{"compound": "Ba6Ge25 clathrate", "method": "r2SCAN+D4", "unit-cell volume [Å³]": 3115, "number of formula units Z": 4}
{"compound": "Ba3OS4Si", "space_group": "R3m, no. 160", "method": "MACE-MPA-0 (machine-learned potential)", "cell volume (hexagonal axes) [Å³]": 768.1, "number of atoms in the cell": 27}
{"compound": "Cu15Ti2V3S20", "space_group": "P-42m", "method": "r2SCAN meta-GGA", "unit cell volume [Å³]": 790.4, "number of formula units Z": 1, "volume per atom [Å³]": 19.76}
{"compound": "IrPtGe", "space_group": "F-43m", "method": "DFT-LDA", "unit cell volume [Å³]": 186.3, "number of formula units Z": 4, "volume per atom [Å³]": 15.52}